Computed values

According to r²SCAN, Ag3Mg4 (space group R-3, No. 148) has an optical absorption per unit volume of a small spherical particle in water between 400 and 700 nm of 11 μm²/μm³ and an optical absorption per unit volume of a small spherical particle in water between 700 and 1350 nm of 3.9 μm²/μm³.
According to r²SCAN, ScNdGe (space group I4/mmm, No. 139) has an unsigned quadrupole coupling constant (QCC) of Ge of 3.72 MHz and a highest NQR transition frequency for Ge of 0.620 MHz.